GGA-PBEsol run on Te-I finished: volume of the unit cell (3 atoms) = 95.11 Å³